| crystal | symmetry | system | method | result |
|---|---|---|---|---|
| BaYGaS4 | P21/m, no. 11 | - | r2SCAN+rVV10 | me* (8° from [10−1]) 0.53 m_e; me* along b 0.60 m_e; me* (7° from [101]) 0.96 m_e |
| ordered Ge0.75Si0.25 | Pmma, no. 51 | (010) biaxial strain, ε = -3% | GFN1-xTB (tight binding) | lowest optical phonon frequency at Γ (imaginary shown as negative) 56.10 cm⁻¹ |